With EV93, we obtain for tetragonal GdNiPb₂ (P4/nmm, No. 129) (remark: another spin order may be lower) a magnetic moment of 7.10 μB/formula unit. Calculations on monoclinic NaCoZr₂F₁₁ (C2/m, No. 12) with PBE+U (remark: other calculations of this phase find no net moment) yield a total spin moment of 3.0 μB per formula unit. With WC, we obtain for CdCl2-type NiI₂ (R3̄m, No. 166) (remark: not the ground state) a net moment per formula unit of 2.00 μB. Calculations on Yb8Ge3Sb5 (I4/mmm) with r2SCAN+rVV10 yield a net moment of 0.77 μB/formula unit. With r2SCAN+D4, we obtain for triclinic VBrOF₆ (P1̄, No. 2) a total magnetic moment per formula unit of 0.00 μB. Calculations on tetragonal HfZnAs₂ (I4̄2d, No. 122) with HSE06 yield a net magnetic moment of 0.00 μB per formula unit. With r2SCAN, we obtain for tetragonal LaHg₁₁ (I4₁/amd, No. 141) a magnetic moment of 0.00 μB/formula unit. Calculations on orthorhombic PtSnS (Pca2₁, No. 29) with HSE06 yield a net moment of 0.00 μB/formula unit. Calculations on orthorhombic CeAc₂N₃ (Cmc2₁, No. 36) with r2SCAN yield a magnetic moment of 0.00 μB per formula unit. Calculations on orthorhombic RuPd₂Pt₆ (Immm, No. 71) with r2SCAN (remark: doubtful) yield a total spin moment per formula unit of 0.00 μB. Calculations on Ti2Ag (Cmmm) with PBEsol (remark: another spin order may be lower) yield a total magnetic moment of 0.70 μB per formula unit. Calculations on TmAg2AsS4 (P2) with r2SCAN+rVV10 (remark: 4f moments left out) yield a magnetic moment per formula unit of 0.00 μB. With PBEsol, we obtain for tetragonal MgMn₃Se₄ (P4̄m2, No. 115) a net moment of 0.00 μB/formula unit. Calculations on monoclinic Ni₃PtSb₈ (P2/m, No. 10) with r2SCAN yield a magnetic moment per formula unit of 0.00 μB. Calculations on orthorhombic K₂Te₃ (Pmmn, No. 59) with r2SCAN+rVV10 yield a magnetic moment of 0.00 μB per formula unit. With r2SCAN+rVV10, we obtain for monoclinic FeBiSbF₈ (Cm, No. 8) (remark: another spin order may be lower) a net moment of 4.00 μB per formula unit.